Calculations on In₄Al₃As₂Sb₅ (space group R3m) with r²SCAN yield a unit cell volume (hexagonal axes) of 1291 Å³ and a number of formula units Z of 3.
Calculations on MnFe₈Pt₃Pd₄ (space group P4mm) with HSE12s yield a unit cell volume of 239.8 Å³ and a number of formula units Z of 1.